* CuMgInTe$_{3}$ (space group Cm): r²SCAN+rVV10 and r²SCAN ν of the strongest IR band 265 cm⁻¹, integrated intensity of the strongest infrared absorption band 219 km/mol, total IR intensity 929 km/mol, ω$_{LO}$,max 279 cm⁻¹
* Ni7(TeO3)6Cl2 (space group R-3): r²SCAN+U and HSE06 ν of the strongest IR band 668 cm⁻¹, integrated intensity of the strongest infrared absorption band 3530 km/mol, total IR intensity 16520 km/mol, ω$_{LO}$,max 806 cm⁻¹
* MgHg3Te4 (space group I-42m): r²SCAN+rVV10 and r²SCAN ν of the strongest IR band 246 cm⁻¹, integrated intensity of the strongest infrared absorption band 399 km/mol, total IR intensity 1408 km/mol, ω$_{LO}$,max 259 cm⁻¹
* Zn$_{2}$Sn$_{3}$O$_{8}$ (space group C2/m): r2SCAN ν of the strongest IR band 404 cm⁻¹, integrated intensity of the strongest infrared absorption band 1527 km/mol, total IR intensity 7762 km/mol, ω$_{LO}$,max 669 cm⁻¹
* C$_{2}$H$_{4}$Cl$_{2}$Pt (space group P-1): r²SCAN+rVV10 and r²SCAN ν of the strongest IR band 1039 cm⁻¹, integrated intensity of the strongest infrared absorption band 29.8 km/mol, total IR intensity 353 km/mol, ω$_{LO}$,max 3231 cm⁻¹
* Rb2SnSi3O9 (space group P63/m): r2SCAN ν of the strongest IR band 960 cm⁻¹, integrated intensity of the strongest infrared absorption band 2918 km/mol, total IR intensity 9983 km/mol, ω$_{LO}$,max 1139 cm⁻¹
* holmium oxychloride (HoOCl) (space group P4/nmm): r2SCAN ν of the strongest IR band 377 cm⁻¹, integrated intensity of the strongest infrared absorption band 1050 km/mol, total IR intensity 1624 km/mol, ω$_{LO}$,max 587 cm⁻¹
* BiCu3O2(SeO3)2Cl (space group Pmmn): r²SCAN+rVV10 and HSE06 ν of the strongest IR band 670 cm⁻¹, integrated intensity of the strongest infrared absorption band 1729 km/mol, total IR intensity 7703 km/mol, ω$_{LO}$,max 835 cm⁻¹